With r2SCAN, we obtain for monoclinic Ba2Pd6PtGe in C2/m a convex hull distance ΔE_hull of 48 meV atom⁻¹, a cohesive energy of 4.38 eV atom⁻¹, a density of states at the Fermi energy of 0.29 per eV per atom, an unrenormalized Sommerfeld coefficient γ_0 of 6.8 mJ/(mol K²), a ρ of 9.01 g/cm^3 and a DFT+SOC formation energy of -0.547 eV atom⁻¹.
Calculations on hexagonal Hf3RhPd2Al3 in P-62m with r2SCAN yield a convex hull distance ΔE_hull of 22 meV atom⁻¹, a cohesive energy of 5.63 eV atom⁻¹, a density of states at the Fermi energy of 0.62 per eV per atom, an unrenormalized Sommerfeld coefficient γ_0 of 13.14 mJ/(mol K²), a ρ of 10.02 g/cm^3 and a DFT+SOC formation energy of -0.801 eV atom⁻¹.
With r2SCAN, we obtain for tetragonal La3Cu4Sb4O2 in I4/mmm a convex hull distance ΔE_hull of 36 meV atom⁻¹, a cohesive energy of 4.69 eV atom⁻¹, a density of states at the Fermi energy of 0.24 per eV per atom, an unrenormalized Sommerfeld coefficient γ_0 of 7.3 mJ/(mol K²), a ρ of 7.27 g/cm^3 and a DFT+SOC formation energy of -1.364 eV atom⁻¹.
Calculations on rhombohedral Ag6Ga in R-3 with r2SCAN yield a convex hull distance ΔE_hull of 32 meV atom⁻¹, a cohesive energy of 2.84 eV atom⁻¹, a density of states at the Fermi energy of 0.28 per eV per atom, an unrenormalized Sommerfeld coefficient γ_0 of 4.62 mJ/(mol K²) and a ρ of 9.89 g/cm^3.
Calculations on MnPd8Zn2 in Immm with r2SCAN yield a convex hull distance ΔE_hull of 73 meV atom⁻¹, a cohesive energy of 3.87 eV atom⁻¹, a density of states at the Fermi energy of 0.51 per eV per atom, an unrenormalized Sommerfeld coefficient γ_0 of 13.3 mJ/(mol K²) and a ρ of 10.43 g/cm^3.
With r2SCAN, we obtain for cubic LiYCuIn in F-43m a convex hull distance ΔE_hull of 0.0 meV atom⁻¹, a cohesive energy of 3.43 eV atom⁻¹, a density of states at the Fermi energy of 0.16 per eV per atom, an unrenormalized Sommerfeld coefficient γ_0 of 1.52 mJ/(mol K²) and a ρ of 6.19 g/cm^3.
With r2SCAN, we obtain for tetragonal LaNi2Ga2 in P4/nmm a convex hull distance ΔE_hull of 9 meV atom⁻¹, a cohesive energy of 4.35 eV atom⁻¹, a density of states at the Fermi energy of 0.69 per eV per atom, an unrenormalized Sommerfeld coefficient γ_0 of 8.10 mJ/(mol K²) and a ρ of 7.58 g/cm^3.
Calculations on orthorhombic Er3Cu4Sn4 in Immm with r2SCAN (remark: 4f levels left out) yield a convex hull distance ΔE_hull of 18 meV atom⁻¹, a density of states at the Fermi energy of 0.19 per eV per atom, an unrenormalized Sommerfeld coefficient γ_0 of 5.0 mJ/(mol K²), a ρ of 9.25 g/cm^3 and a DFT+SOC formation energy of -0.541 eV atom⁻¹.
Calculations on tetragonal Pd2CuAu in P4/mmm with r2SCAN yield a convex hull distance ΔE_hull of 12 meV atom⁻¹, a cohesive energy of 3.98 eV atom⁻¹, a density of states at the Fermi energy of 0.49 per eV per atom, an unrenormalized Sommerfeld coefficient γ_0 of 4.60 mJ/(mol K²), a ρ of 13.36 g/cm^3 and a DFT+SOC formation energy of -0.110 eV atom⁻¹.
With r2SCAN, we obtain for monoclinic La5Al2Sn5 in C2/m a convex hull distance ΔE_hull of 29 meV atom⁻¹, a cohesive energy of 4.37 eV atom⁻¹, a density of states at the Fermi energy of 0.44 per eV per atom, an unrenormalized Sommerfeld coefficient γ_0 of 12.6 mJ/(mol K²), a ρ of 6.24 g/cm^3 and a DFT+SOC formation energy of -0.778 eV atom⁻¹.
With r2SCAN, we obtain for monoclinic Hf2Rh3Zn2 in C2/m a convex hull distance ΔE_hull of 72 meV atom⁻¹, a cohesive energy of 5.33 eV atom⁻¹, a density of states at the Fermi energy of 0.37 per eV per atom, an unrenormalized Sommerfeld coefficient γ_0 of 6.02 mJ/(mol K²), a ρ of 11.79 g/cm^3 and a DFT+SOC formation energy of -0.763 eV atom⁻¹.
Calculations on orthorhombic Ag6Au5Zn in Immm with r2SCAN yield a convex hull distance ΔE_hull of 18 meV atom⁻¹, a cohesive energy of 3.07 eV atom⁻¹, a density of states at the Fermi energy of 0.26 per eV per atom, an unrenormalized Sommerfeld coefficient γ_0 of 7.4 mJ/(mol K²), a ρ of 13.73 g/cm^3 and a DFT+SOC formation energy of -0.081 eV atom⁻¹.